We ran r²SCAN+rVV10 on Li2MgB4C4 (P21/m) and found that its conventional cell volume is 188.5 Å³ and its number of formula units Z is 2.
We ran MACE-MPA-0+D3(BJ) (machine-learned potential) on PbBi2HfO6 (R3) and found that its unit cell volume (hexagonal axes) is 471.2 Å³, its number of formula units Z is 3 and its volume per atom is 15.71 Å³.
When rock-salt vanadium carbide is calculated with GGA-PBE, the unit cell volume (8 atoms) is 71.71 Å³ and the volume per atom is 8.964 Å³.
We ran HSE06 on Au3Ag (Fmmm) and found that its cell volume (Z = 4) is 280.8 Å³.
When LaAsP (P21/c) is calculated with GGA-PBEsol, the conventional cell volume is 275.6 Å³ and the number of atoms in the cell is 12.
We ran GGA-PBEsol on WZn6 (Fm-3m) and found that its unit cell volume (28 atoms) is 437.2 Å³ and its volume per atom is 15.61 Å³.
We ran GGA-PBEsol on Pt2Cu3Ga2 (R3m) and found that its cell volume (hexagonal axes) is 286.3 Å³, its number of formula units Z is 3 and its volume per atom is 13.63 Å³.
When CGe13 (I-4m2) is calculated with r²SCAN, the volume of the unit cell is 591.1 Å³ and the number of formula units Z is 2.
We ran r²SCAN on CaFeOSe (Pnma) and found that its unit cell volume (Z = 4) is 300.6 Å³.
We ran GGA-PBEsol on Zr2Ti2CrN5 (Immm) and found that its unit cell volume (Z = 2) is 206.3 Å³.
We ran r²SCAN+rVV10 on NaSn3Se4 (I4/mmm) and found that its volume of the unit cell (16 atoms) is 405.0 Å³ and its volume per atom is 25.31 Å³.
We ran GGA-PBEsol on MgGeP2 (magnesium germanium phosphide) (R-3m) and found that its cell volume (hexagonal axes, Z = 3) is 210.5 Å³.
When Ti3NbRu3Co (P4mm) is calculated with HSE06, the volume of the unit cell is 115.4 Å³ and the number of atoms in the cell is 8.
We ran TM on RbZnP (P63/mmc) and found that its unit-cell volume (6 atoms) is 152.4 Å³.
When Li2MgCdAs2 (P-4m2) is calculated with HSE06, the cell volume V is 120.4 Å³ and the number of atoms in the cell is 6.
When Ba4AgHgSiSb (P4/mmm) is calculated with r²SCAN+rVV10, the volume of the unit cell is 274.6 Å³ and the number of formula units Z is 1.
When CsHf3ZrN5 (P63mc) is calculated with r²SCAN+rVV10, the volume of the conventional unit cell (Z = 2) is 274.8 Å³ and the volume per atom is 13.74 Å³.
We ran PW91 on NaLiH2 (P4/mmm) and found that its unit cell volume is 46.06 Å³ and its number of formula units Z is 1.
When RuCu3Al3 (R3m) is calculated with GGA-PBEsol, the conventional cell volume (hexagonal axes) is 279.9 Å³, the number of atoms in the cell is 21 and the volume per atom is 13.33 Å³.
We ran r²SCANh on LiAsO3 (lithium metaarsenate) (Pnma) and found that its unit cell volume is 357.2 Å³, its number of formula units Z is 8 and its volume per atom is 8.930 Å³.
We ran BEEF-vdW on Sr2SBr2 (R-3m) and found that its unit cell volume (hexagonal axes, Z = 3) is 526.5 Å³.
We ran RPBE+D3 on Te (Pm-3m) and found that its cell volume V is 31.77 Å³ and its number of atoms in the cell is 1.
We ran r²SCAN+U on Sr2YMnO5 (P21/m) and found that its unit-cell volume (Z = 8) is 1027 Å³.
When ScNbO4 (C2/m) is calculated with r²SCAN, the unit cell volume is 328.8 Å³ and the number of formula units Z is 4.